First-principles data

rhombohedral strontium scandium indium oxide (SrScIn4O8) (#160) was studied in r²SCAN, where its energy above the convex hull equals 116 meV/atom, its cohesive energy per atom equals 4.97 eV/atom, its N(EF) equals 0.13 per eV per atom, its bare electronic specific heat coefficient γ equals 4.2 mJ/(mol K²) and its mass density equals 5.88 g/cm3. Within a learned potential, harmonic, at constant volume, on a structure that the potential relaxed and DFT didn't, delta-AuSn (element: Au) is found to have a MLIP harmonic CV(298 K) of 48.8 J/(mol K). In experiments on it, the heat capacity is 49.41 J/(mol K) (298 K). Within r2SCAN+rVV10, orthorhombic Bi1 La4 N1 Te1 (#63) is found to have an energy above the convex hull of 85 meV/atom, a cohesive energy per atom of 5.14 eV/atom, a N(EF) of 0.60 per eV per atom, a bare electronic specific heat coefficient γ of 9.94 mJ/(mol K²), a mass density of 7.31 g/cm3 and a formation energy E_f calculated with spin–orbit coupling (SOC) of -1.308 eV/atom. Within r²SCAN, SrCaTe2 (R-3m) is found to have a lowest optical-branch frequency at the BZ center (negative for an imaginary mode) of 86.42 cm^-1, an average linear thermal expansion coefficient at 300 K of 15.07 ppm/K, a basal-plane linear expansion coefficient α⊥ at 300 K of 15.29 ppm/K, an αc at 300 K of 14.62 ppm/K, a mean Gruneisen parameter ⟨γ⟩ (300 K) of 1.470 and a molar heat capacity at constant pressure and 300 K of 99.20 J/(mol K). Within r²SCAN, double perovskite LiLa2NbO6 is found to have a heat capacity at 50 K and constant volume of 37 J/(mol K), a heat capacity at 100 K and constant volume of 91 J/(mol K), a heat capacity at 200 K and constant volume of 165 J/(mol K), a heat capacity at 298 K and constant volume of 201 J/(mol K), a heat capacity at 600 K and constant volume of 235 J/(mol K) and a heat capacity at 1000 K and constant volume of 244 J/(mol K). Within r²SCAN, tetragonal Ta-Ni-Rh-Zn compound TaNiRhZn (#119) is found to have an energy above the convex hull of 33 meV/atom, a cohesive energy per atom of 5.31 eV/atom, a N(EF) of 0.16 per eV per atom, a bare electronic specific heat coefficient γ of 1.48 mJ/(mol K²), a mass density of 12.39 g/cm3 and a formation energy E_f calculated with spin–orbit coupling (SOC) of -0.437 eV/atom. Within r²SCAN, orthorhombic Y-Ni-Al compound YNi5Al (#62) is found to have an energy above the convex hull of 39 meV/atom, a cohesive energy per atom of 4.83 eV/atom, a N(EF) of 0.66 per eV per atom, a bare electronic specific heat coefficient γ of 10.99 mJ/(mol K²) and a mass density of 7.39 g/cm3. Within GGA-PBEsol, chalcopyrite CuBTe2 is found to have a lowest optical-branch frequency at the BZ center (negative for an imaginary mode) of 67.69 cm^-1, an average linear thermal expansion coefficient at 300 K of 7.843 ppm/K, a mean Gruneisen parameter ⟨γ⟩ (300 K) of 1.095, a molar heat capacity at constant pressure and 300 K of 88.04 J/(mol K) and a standard entropy at 298.15 K of 124.00 J/(mol K). Ti4MoCu3 (P4/mmm) was studied in PBEsol+DMFT, where its electronic specific heat coefficient Cel/T equals 47.328 mJ/(mol K²). orthorhombic lanthanum rhodium sulfide (La2RhS) (#63) was studied in r2SCAN+rVV10, where its energy above the convex hull equals 64 meV/atom, its cohesive energy per atom equals 5.90 eV/atom, its N(EF) equals 0.59 per eV per atom, its bare electronic specific heat coefficient γ equals 5.56 mJ/(mol K²) and its mass density equals 6.95 g/cm3. Within r²SCAN, tetragonal thorium nickel phosphide (ThNi2P2) (#129) is found to have an energy above the convex hull of 44 meV/atom, a cohesive energy per atom of 5.48 eV/atom, a N(EF) of 0.43 per eV per atom, a bare electronic specific heat coefficient γ of 5.10 mJ/(mol K²), a mass density of 9.04 g/cm3 and a formation energy E_f calculated with spin–orbit coupling (SOC) of -1.072 eV/atom. Within r²SCAN, Mg5Au2In2 (Cmce) is found to have an energy above the convex hull of 74 meV/atom, a cohesive energy per atom of 2.55 eV/atom, a N(EF) of 0.36 per eV per atom, a bare electronic specific heat coefficient γ of 7.65 mJ/(mol K²), a mass density of 6.26 g/cm3 and a formation energy E_f calculated with spin–orbit coupling (SOC) of -0.312 eV/atom.